DFT results

Ag₃AsSe₃ (#161) | DFT-r2SCAN | field gradient Vzz (Ag) -13.2 ×10²¹ V/m² | field gradient's asymmetry (Ag) 0.60 | field gradient Vzz (As) -13.9 ×10²¹ V/m² | field gradient's asymmetry (As) 0.00 | quadrupole coupling size (As) 104 MHz | highest NQR line (As) 52.2 MHz
ZrTa3V8 (P3m1) | DFT-r2SCAN | field gradient Vzz (Zr) 0.23 ×10²¹ V/m² | field gradient's asymmetry (Zr) 0.00 | quadrupole coupling size (Zr) 0.985 MHz | highest NQR line (Zr) 0.296 MHz